Computed values

* rhombohedral Br7 Ir3 Te1 (R3m): r2SCAN+rVV10 unit cell volume (hexagonal axes, 33 atoms) 872.9 Å³, volume per atom 26.45 Å³